Simulation summary

At the r²SCAN level, NbVRh (space group Imma) shows a states at the Fermi level of 0.95 per eV per atom.
According to r²SCAN, Tm2Zn17 (space group R-3m) has a states at the Fermi level of 0.21 per eV per atom.
According to r²SCAN, La2RuAgC (space group P4/mmm, #123) has a states at the Fermi level of 0.48 per eV per atom.
According to r²SCAN, Ir5Zn2GaB2 (space group P4/mbm) has a states at the Fermi level of 0.22 per eV per atom.
At the r²SCAN level, Y2RuGa3 (space group R-3m, #166) shows a states at the Fermi level of 0.60 per eV per atom.
According to r²SCAN, PaPt2Al (space group P6_3/mmc, #194) has a states at the Fermi level of 0.67 per eV per atom.
According to r²SCAN, SrPtGe (space group I4_1md, #109) has a states at the Fermi level of 0.37 per eV per atom.
At the r²SCAN level, Zr5CuIn3 (space group P-62m, #189) shows a states at the Fermi level of 0.82 per eV per atom.